Within AFQMC on cohesion (against r2SCAN), AuInSe2 (R-3m) is found to have an AFQMC correction to the cohesive energy of 0.08 eV/atom.
Within AFQMC on cohesion (against r2SCAN), 3C-SiC (F-43m) is found to have an AFQMC correction to the cohesive energy of 0.03 eV/atom.
zincblende BeSe was studied in AFQMC on cohesion (against r2SCAN), where its AFQMC correction to the cohesive energy equals 0.00 eV/atom.